First-principles data

crystal & symmetry & case & theory & remark & result \\
\hline
CuV(PO4)2 & No. 11 & T/K = 300 & r2SCAN & - & median free path (heat carriers) 38 nm; median speed (heat carriers) 3.1 km/s; median lifetime (heat carriers) 11 ps \\
Mn2CuGa & No. 216 & - & RPA@PBEsol & doubtful: it includes the strain energy of another functional's geometry & energy of formation -0.1 eV per atom \\
Zr11N15 & No. 12 & - & r2SCAN & - & net moment 0.0 μB per atom \\
C14H15NO6 & No. 2 & - & r²SCAN+rVV10 & - & mean Bader basin volume (C) 9.2 Å³; mean Bader basin volume (H) 6.5 Å³; mean Bader basin volume (O) 15.8 Å³; mean Bader basin volume (N) 6.8 Å³ \\
CoN2F2 & No. 164 & - & r²SCAN+rVV10 & - & elastic constant (C11) 92.2 GPa; elastic constant (C12) 35.9 GPa; elastic constant (C13) 14.5 GPa; elastic constant (C33) 22.0 GPa; elastic constant (C44) 0.6 GPa; elastic constant (C14) 0.1 GPa \\
InTe2Se & No. 11 & - & r²SCAN+rVV10 & - & nearest neighbours (In–Se) 2.66 Å; nearest neighbours (In–Te) 2.86 Å; nearest neighbours (Te–Te) 3.08 Å \\
BaOsO3 & Pm-3m & - & r2SCAN & - & sizes of spin moments (with spin-orbit coupling, Os) 0.71 μB \\
SmNiSb2 & No. 129 & - & r2SCAN & - & plasma frequency 3.85 eV; rms Fermi velocity 4.81 ×10⁵ m/s; resistivity times mean free path 17.8 ×10⁻¹⁶ Ω m²; lowest plasma frequency 2.34 eV; highest plasma frequency 4.41 eV; resistivity times mean free path along best axis 14.0 ×10⁻¹⁶ Ω m² \\